LiTa₃O₈(110)/rhombohedral GeTe(112̄0) interface by r2SCAN+rVV10 with HSE06 band edges => valence band step from GeTe to LiTa₃O₈ -4.06 eV
KI(100)/K₃As(0001) interface by r2SCAN+rVV10 with HSE06 band edges => valence band step from K₃As to KI -3.03 eV, conduction band step from K₃As to KI 0.947 eV
AgGaSe₂(101)/CuInSe₂(101) interface by r2SCAN+rVV10 with HSE06 band edges (remark: not checked against measurements) => valence band step from CuInSe₂ to AgGaSe₂ -0.32 eV, conduction band step from CuInSe₂ to AgGaSe₂ 0.32 eV
cubic LaAlO₃(110)/BiO₂(100) interface by r2SCAN+rVV10 with HSE06 band edges => valence band step from BiO₂ to LaAlO₃ 0.301 eV, conduction band step from BiO₂ to LaAlO₃ 2.86 eV